Computed values

PET-OMAD-S (machine-learned potential) gives HfMoAs4 (No. 8) a unit-cell volume of 214.4 Å³ and a number of formula units Z of 2.
PET-OMAD-S (machine-learned potential) gives Cd4Te3Se (No. 215) a unit-cell volume of 261.4 Å³ and a number of formula units Z of 1.
DFT (PBEsol) gives ordered In0.5Al0.5P (No. 8) a unit-cell volume (16 atoms) of 363.9 Å³.
r2SCAN-L predicts that Ru2Co3Ag (No. 123) (remark: doubtful) has a unit-cell volume (6 atoms) of 77.80 Å³.
OFR2 gives SrPbFeNbO6 (No. 216) (remark: not the ground state) a unit-cell volume (Z = 4) of 503.0 Å³.
PET-MAD-S 1.6 (machine-learned potential) predicts that LaHg (No. 166) has a unit-cell volume (hexagonal axes) of 178.0 Å³, a number of formula units Z of 3 and a volume per atom of 29.66 Å³.
SevenNet-0 (machine-learned potential) gives CoNi2 (No. 164) a unit-cell volume of 32.60 Å³ and a number of atoms in the cell of 3.
r2SCAN meta-GGA gives MgCu2O3 (No. 59) a unit-cell volume (Z = 2) of 118.8 Å³ and a volume per atom of 9.903 Å³.
r2SCAN meta-GGA gives Cr2CoP3 (No. 194) a unit-cell volume (Z = 2) of 145.0 Å³.
DFT (PBEsol) gives TaHg5 (P4/mmm) a unit-cell volume of 127.1 Å³ and a number of atoms in the cell of 6.
PET-OMat-S (machine-learned potential) predicts that Sr2CoGe (No. 160) has a unit-cell volume (hexagonal axes, 12 atoms) of 379.2 Å³.
r2SCAN+U+rVV10 gives Ni2SnRuO6 (R3) a unit-cell volume (hexagonal axes) of 317.7 Å³ and a number of atoms in the cell of 30.
PBE+D3 predicts that selenium (Se) (No. 12) has a unit-cell volume of 135.9 Å³ and a number of atoms in the cell of 6.
HSE06 hybrid DFT predicts that Ti2Nb4Mo8AlAg (No. 12) has a unit-cell volume (Z = 2) of 512.6 Å³.
DFT (PBE) gives cesium hexafluorostannate (Cs2SnF6) (No. 164) a unit-cell volume (9 atoms) of 188.0 Å³.
r2SCAN+SOC predicts that Ga2AlBAs4 (No. 160) has a unit-cell volume (hexagonal axes) of 492.9 Å³ and a number of atoms in the cell of 24.
r2SCAN meta-GGA gives PbIn2S4 (No. 62) a unit-cell volume of 632.5 Å³ and a number of atoms in the cell of 28.
r2SCAN meta-GGA predicts that ReCoCu2AuGe (P3m1) has a unit-cell volume (6 atoms) of 82.20 Å³.
r2SCAN meta-GGA predicts that Li2NiGe (No. 216) has a unit-cell volume (Z = 4) of 193.0 Å³.
PET-OMat-S (machine-learned potential) predicts that Li2FeCoO4 (Imm2) has a unit-cell volume (32 atoms) of 276.0 Å³.
r2SCAN+D3(BJ) predicts that BiSb3As4Te4 (No. 8) has a unit-cell volume (24 atoms) of 731.6 Å³.
DFT (PBEsol) gives CsAlSiO4 (C2) a unit-cell volume (Z = 4) of 455.9 Å³ and a volume per atom of 16.28 Å³.
DFT (PBEsol) predicts that Mg4ZnS5 (No. 87) has a unit-cell volume of 341.9 Å³ and a number of formula units Z of 2.
DFT (PBE) gives silica (SiO2) (No. 46) a unit-cell volume (Z = 8) of 441.8 Å³.